First-principles data

CsNiI3 (P63/mmc, #194) by r2SCAN meta-GGA (remark: not the ground state) -> largest on-site spin moment 1.436 Bohr magnetons
TiWS2Te2 (P-6m2, #187), -2% axial strain in the [11-20] direction by r2SCAN meta-GGA -> largest on-site spin moment 0.099 Bohr magnetons
FrKMnF5 (Pmmm) by DFT (PBEsol) -> largest on-site spin moment 3.280 Bohr magnetons
Mg2NiGaO6 (R3), on the lattice of Mg2PtGaO6 by DFT (PBEsol) -> largest on-site spin moment 0.253 Bohr magnetons